[r²SCAN] Y2Zn3Ge (space group Fmmm), (010) surface, ending in YZnGe over YZn2: work function = 4.1 eV
[r²SCAN] HfSnS2Te2 (space group Imma, #74), +2.4% biaxial strain in the (001) plane, other dimensions held: density of states within about 0.4 eV of the Fermi energy = 0.282 states/eV per atom, strain-induced change in total energy = 6.903 meV per atom, average in-plane normal stress (+ tensile, − compressive) = 1.613 GPa
[PBEsol] BaCaZn (space group P4/nmm): cell volume per atom = 34 Å3/atom
[r²SCAN] CaNiRuB2 (space group I-4m2, #119): resistivity at room temperature with current parallel to a = 32 μΩ·cm, ρc(300 K) = 320 μΩ·cm
[r²SCAN] Ti4Nb3 (space group I4/mmm): rigidity modulus = 28.4 GPa, E-modulus = 79.1 GPa, Poisson ratio = 0.40, crystal density = 6.31 g/cm^3, universal elastic anisotropy index = 0.68
[MS-PBEl] ZnHg3Te4 (space group R3m, #160) (remark: doubtful: it includes the strain energy of another functional's geometry): formation energy from the elements = -0.3 eV/atom
[r²SCAN] wurtzite GaN (space group P63mc), F on N's site next to Mg on Ga's site: metastable ε(-/0) − Ev = 2.26 eV
[r²SCAN] cubic silicon diphosphide, (100) face, terminated by P over Si: surface energy per unit area = 0.6 J/m²
[r²SCAN] TaWCr4 (space group F-43m, #216): cell volume per atom = 13 Å3/atom
[r2SCAN+U shifted to the HSE06 gap] CrSb3(PO4)6 (space group R3, #146): long-wavelength index of refraction = 1.65, electronic contribution to the dielectric constant = 2.73, RI at 589 nm = 1.67, long-wavelength birefringence = 0.011, Δn at 589 nm = 0.012, νd = 54
[r2SCAN with HSE06 band edges] Sc2(CN2)3 (scandium carbodiimide) (space group R-3c, #167), interstitial scandium (Sc_i) (remark: further charges may be stable): 0–0 transition energy for hole capture starting from charge state +2 = 2.71 eV, lattice reorganization energy λ (h⁺ capture, initial q = +2) = 0.55 eV, mean energy of the phonons coupled to hole capture by a centre of charge +2 = 90 meV, lower limit of the Huang-Rhys parameter for hole capture at q = +2 = 6.2, luminescence peak if a centre of charge +2 captures a hole radiatively = 2.16 eV
[r²SCAN] V2Cr4Ga3N3 (space group C2/c, #15): maximum sphere-projected spin moment = 2.31 μB, stabilization energy of the best altermagnetic state over the best competing magnetic state = -15 meV per magnetic atom
[r2SCAN+SOC] ZrTiCSe (space group P63mc), neutral C vacancy, 32-atom cell: density of states within about 0.4 eV of the Fermi energy = 0.420 states/eV per atom
[r2SCAN+rVV10 with HSE06 band edges] F-43m ZnTe(110) on Pnma BaCl2(100): band offset VBM(film) − VBM(substrate) = 3.48 eV, band offset CBM(film) − CBM(substrate) = -0.74 eV
[r2SCAN+SOC] BaHfAs2 (space group R-3m, #166) (remark: doubtful: it includes the strain energy of another functional's geometry): formation energy from the elements = -1.3 eV/atom
[r²SCAN] YFe4Zn (space group F-43m, #216): Vzz at the Y nucleus = 0.00 ×10²¹ V/m², Vzz at the Fe nucleus = -8.04 ×10²¹ V/m², EFG asymmetry parameter η at the Fe site = 0.00, Vzz at the Zn nucleus = 0.00 ×10²¹ V/m²